DFT results

When monoclinic ScTa2NbC4 (P2/m, no. 10) is calculated with DFT (r2SCAN), the reflectance at 450 nm is 39 %, the reflectance at 550 nm is 32 %, the reflectance at 633 nm is 31 % and the reflectance at 650 nm is 32 %.
We ran HSE12s on hexagonal YPt3B2 (P6/mmm, no. 191) and found that its volume is 13.9 Å^3/atom.
When Li2BeI4 (I-42m) is calculated with r2SCAN+rVV10, the effective mass of electrons in the (001) plane is 0.52 m₀ and the electron effective mass along the c axis is 0.57 m₀.
When trigonal KCrTeO6 (P312, no. 149) is calculated with r2SCAN shifted to the HSE06 gap, the calculated excess of the optical onset over the energy gap is 0.06 eV, the direct absorption onset at α = 10 μm⁻¹ is 2.73 eV, the optical absorption coefficient for vertical transitions at a wavelength of 589 nm is 0.00 per μm and the theoretical maximum power conversion efficiency of a 0.5 μm thick solar cell from direct absorption is 6.8 %.
When Ac3Cu2MnO9 (P-3m1) is calculated with r2SCAN+U, the size of the spin moment per copper atom with spin-orbit interaction included is 0.65 Bohr magnetons and the size of the spin moment per manganese atom with spin-orbit interaction included is 2.73 Bohr magnetons.
We ran DFT (r2SCAN) on a neutral calcium vacancy (V_{Ca}) in tetragonal Ca2Ni4ZnP3 (P-4m2, no. 115) (30 atoms per supercell) and found that its mean radial shift ⟨Δr⟩ of the defect's first neighbours (negative if inward) is -0.036 Å and its maximum host-atom displacement is 0.172 Å.
When tetragonal Sn4AsSe3 (I4/mmm, no. 139) is calculated with r2SCAN+rVV10, the elastic stiffness C11 is 134 GPa, the elastic stiffness C12 is 35.5 GPa, the elastic stiffness C13 is 17.5 GPa, the elastic stiffness C33 is 129 GPa, the elastic stiffness C44 is 15.8 GPa and the elastic stiffness C66 is 15.9 GPa.
We ran DFT (r2SCAN) on La4Pt2Au5 (P2/m) and found that its mean La Bader volume is 21.3 Å³, its mean Pt Bader volume is 24.4 Å³ and its mean Au Bader volume is 27.6 Å³.
When cubic MgRuCuSn (F-43m, no. 216) is calculated with hybrid DFT (HSE06), the elastic modulus C44 is 83.03 GPa and the isotropic Poisson ratio (VRH) is 0.373.
When MnGeN2 (Pna21) (at 300 K) is calculated with DFT (r2SCAN), the lattice thermal conductivity (κ_l) along [100] is 44 W/m·K, the κ_L,b is 38 W/m·K and the c-axis phonon thermal conductivity k_ph is 46 W/m·K.
When tetragonal Hf2PdPt3 (P4mm, no. 99) is calculated with DFT (r2SCAN), the shear modulus G is 52.3 GPa, the Young's modulus is 144 GPa, the Poisson ratio is 0.38, the mass density is 17 g/cm3, the incompressibility K is 198 GPa and the elastic anisotropy (universal index) is 4.0.
We ran r2SCAN+rVV10 with HSE06 band edges on a substitutional fluorine impurity at the sulfur site (F_{S}) in monoclinic GeSb4S7 (P2_1/m, no. 11) (2e (0.39, 0.25, 0.04), under optimal growth conditions for forming this defect) and found that its defect formation energy of the +1 charge state for E_F at the valence band edge is -0.57 eV and its defect formation energy of the -1 charge state for E_F at the valence band edge is 2.19 eV.
When triclinic C10H12N2O3S (P-1, no. 2) is calculated with r2SCAN+rVV10, the electric field gradient (EFG) V_zz at sulfur nuclei is 20.0 ×10²¹ V/m², the EFG asymmetry parameter η at the S site is 0.82, the magnitude of the S quadrupole coupling constant is 33.6 MHz and the highest ν_NQR(S) is 18.6 MHz.
We ran hybrid DFT (HSE06) on orthorhombic Cd2Mg2S3Se (Amm2, no. 38) (remark: doubtful: it includes the strain energy of another functional's geometry) and found that its ΔE_f is -1.12 eV/atom.
We ran hybrid DFT (HSE06) on orthorhombic K2NaInSb2 (110) (Cmce, no. 64) (outermost layer K, subsurface Sb and In, from the bulk band edges) and found that its CBM depth below vacuum is 2.64 eV.
We ran r2SCAN+rVV10 on the palmierite-type Ba3P2O8(0001)/cubic InSb(111)A interface and found that its W_sep is 0.44 J m-2, its shortest distance across the interface is 2.25 Å and its interface dipole is -1.94 eV.